1. monoclinic HfTaS₂Se₂ (space group P2/m, no. 10): r2SCAN+D3(BJ) volume of the conventional unit cell (Z = 1) 132.5 Å³, volume per atom 22.08 Å³
2. orthorhombic intermetallic Ta₃MnIr₄ (space group Cmmm, no. 65): PET-OMat-S (machine-learned potential) volume of the conventional unit cell 246.7 Å³, number of atoms in the cell 16
3. monoclinic intermetallic RuRh₃Pt₄ (space group C2/m, no. 12): r2SCAN meta-GGA volume of the conventional unit cell 231.7 Å³, number of atoms in the cell 16
4. hexagonal tungsten molybdenum sulfide (WMoS₄) (space group P6̄m2, no. 187): DFT-LDA volume of the conventional unit cell 101.7 Å³, number of formula units Z 1, volume per atom 16.95 Å³
5. tetragonal intermetallic RhBi₄ (space group P4/nbm, no. 125): r2SCAN+rVV10 volume of the conventional unit cell 269.4 Å³, number of atoms in the cell 10
6. cubic intermetallic TiCuPtAl (space group F4̄3m, no. 216): r2SCAN+rVV10 volume of the conventional unit cell 226.6 Å³, number of atoms in the cell 16
7. orthorhombic magnesium zinc oxide (Mg₅ZnO₆) (space group Amm2, no. 38): DFT (PBEsol) volume of the conventional unit cell 266.5 Å³, number of formula units Z 2
8. tetragonal intermetallic Pd₂MgAl (space group P4/mmm, no. 123): r2SCAN meta-GGA volume of the conventional unit cell 59.20 Å³, number of formula units Z 1
9. tetragonal intermetallic Ti₄Co₉Al₃ (space group P4/mmm, no. 123): r2SCAN meta-GGA volume of the conventional unit cell 196.0 Å³, number of formula units Z 1
10. monoclinic intermetallic La₂IrRhAu (space group Pm, no. 6): MACE-MPA-0 (machine-learned potential) volume of the conventional unit cell (5 atoms) 118.3 Å³
11. trigonal Mg₂Zn₂S₃Se (space group P3m1, no. 156): PET-OMat-S (machine-learned potential) volume of the conventional unit cell 180.0 Å³, number of atoms in the cell 8
12. trigonal Rb₂PtC₆N₆ (space group P3̄1m, no. 162): r2SCAN meta-GGA volume of the conventional unit cell 350.0 Å³, number of formula units Z 1
13. tetragonal intermetallic MgPd₁₂In₃ (space group P4/mmm, no. 123): r2SCAN meta-GGA volume of the conventional unit cell (Z = 1) 252.6 Å³
14. bcc Zr: PET-OMat-S (machine-learned potential) volume of the conventional unit cell 45.58 Å³, number of atoms in the cell 2
15. tetragonal intermetallic Ru₇Pt (space group P4/mmm, no. 123): DFT-LDA volume of the conventional unit cell 110.2 Å³, number of atoms in the cell 8
16. schafarzikite (FeSb₂O₄): r2SCAN+U volume of the conventional unit cell (28 atoms) 448.0 Å³
17. orthorhombic potassium silver oxide (KAgO₂) (space group Pmmm, no. 47): HSE06 hybrid DFT volume of the conventional unit cell 64.34 Å³, number of formula units Z 1
18. trigonal intermetallic Nb₄V₂Mo₃ (space group P3̄m1, no. 164): r2SCAN meta-GGA volume of the conventional unit cell (9 atoms) 144.9 Å³
19. tetragonal tungsten osmium boride (W₂OsB₂) (space group P4/mnc, no. 128): r2SCAN meta-GGA volume of the conventional unit cell 223.6 Å³, number of atoms in the cell 20
20. C17H15N3S2 (space group P-1): r2SCAN+rVV10 volume of the conventional unit cell (Z = 2) 735.6 Å³
21. SbTe2Se6 (space group C2/m): r2SCAN+D4 volume of the conventional unit cell (Z = 2) 496.1 Å³, volume per atom 27.56 Å³
22. tetragonal intermetallic Nb₄W₅ (space group I4/mmm, no. 139): r2SCAN+D3(BJ)-ATM volume of the conventional unit cell 298.2 Å³, number of formula units Z 2
23. tetragonal intermetallic FeNi₅Ga₂ (space group I4/mmm, no. 139): DFT (PBEsol) volume of the conventional unit cell 179.5 Å³, number of formula units Z 2
24. tetragonal GdAgOSe (space group P4/nmm, no. 129): HSE06 hybrid DFT volume of the conventional unit cell 149.7 Å³, number of formula units Z 2, volume per atom 18.72 Å³
25. tetragonal intermetallic Zr₂CuBi₃ (space group P4̄m2, no. 115): r2SCAN meta-GGA volume of the conventional unit cell (Z = 1) 143.7 Å³
26. monoclinic intermetallic V₁₀Os (space group C2/m, no. 12): r2SCAN+rVV10 volume of the conventional unit cell 289.2 Å³, number of atoms in the cell 22, volume per atom 13.14 Å³
27. Sc2BeSi3 (space group P6/mmm): r2SCAN+rVV10 volume of the conventional unit cell (Z = 2) 187.1 Å³
28. monoclinic calcium titanium oxide (Ca₂Ti₃O₈) (space group C2/m, no. 12): r2SCAN meta-GGA volume of the conventional unit cell 319.5 Å³, number of atoms in the cell 26, volume per atom 12.29 Å³
29. cubic V₃Si: PET-OMat-S (machine-learned potential) volume of the conventional unit cell 103.9 Å³, number of atoms in the cell 8, volume per atom 12.99 Å³
30. monoclinic Ba₇Hf₄O₁₃(O₂)₂ (space group P2₁/c, no. 14): r2SCAN+rVV10 volume of the conventional unit cell 884.2 Å³, number of formula units Z 2
31. LiBa2Ag16 (space group R3m): r2SCAN meta-GGA volume of the conventional unit cell (hexagonal axes, 57 atoms) 1177 Å³
32. tetragonal intermetallic RhAl₄ (space group I4/m, no. 87): DFT (PBEsol) volume of the conventional unit cell 145.9 Å³, number of atoms in the cell 10, volume per atom 14.59 Å³